PBEsol, with independent particles run on Fe2Co3Ga in P-3m1, gap: HSE06, wavelength: 365, period: 100, width: 30, height: 150 finished: film RI at 365 nm = 1.77, film extinction coefficient at 365 nm = 3.22